Simulation summary

Task: estimate the PET-OMAD-S (machine-learned potential) result for HgZn4Se4Te (Imm2, orthorhombic).
Answer: volume per atom 24.7 Å³/atom

Task: estimate the r2SCAN+rVV10 result for AsHSe2 (P-1, triclinic).
Answer: electron effective mass at 4° from [1−10] 0.13 mₑ, electron effective mass at 6° from [110] 0.32 mₑ and effective mass mn* for electrons 4° away from the c axis 0.88 mₑ

Q: What does r²SCAN give for NiAs-type BaO (P63/mmc)?
A: The n-type DOS effective mass is 1.3 mₑ, the conduction-band effective DOS at 300 K is 3.6e+19 cm^-3, the CB1–CB2 separation is 2.28 eV, the valence-band hole effective mass is 1.2 mₑ, the effective hole mass for density of states calculations is 2.8 mₑ and the hole effective density of states (Nv) at 300 K is 1.2e+20 cm^-3.

Task: estimate the r2SCAN+rVV10 result for Y8AuSb3Te4 (R-3m).
Answer: bandgap calculated with spin–orbit coupling (SOC) 0.00 eV

Q: What does r2SCAN+rVV10 shifted to the HSE06 gap give for In2CrGeSe6 (C2/c, monoclinic)?
A: The long-wavelength limit of the optical refractive index n∞ is 3.80, the electronic dielectric constant is 14.4, the refractive index at 589 nm is 3.54, the Δn(λ → ∞) is 0.442, the birefringence at 589 nm is 0.514 and the direct optical absorption onset E_onset at 1 μm⁻¹ is 0.49 eV.

Q: What does r2SCAN+rVV10 give for CrBrF6 (P21)?
A: The electron effective mass me* along the b direction is 7.1 mₑ, the electron effective mass at 2° from c* is 12 mₑ and the electron effective mass at 2° from the a axis is 41 mₑ.

Q: What does r2SCAN+rVV10 give for P63mc CdBr2(0001) [4H polytype] on R-3m Sr2NI(0001)?
A: The work of interfacial separation is 0.136 J/m², the minimum atom–atom distance between film and substrate is 3.94 Å and the interfacial dipole energy is 0.0872 eV.

Task: estimate the MACE-MPA-0 (machine-learned potential) result for Zr3Mo3Ge2Si (P-62m, hexagonal).
Answer: elastic stiffness coefficient c44 93.61 GPa, isotropic Poisson ratio (VRH) 0.292, longitudinal sound velocity vl (polycrystalline) 6.247 km s⁻¹, transverse wave speed cT in a polycrystalline solid 3.388 km s⁻¹ and Debye temperature from elastic constants 435.7 K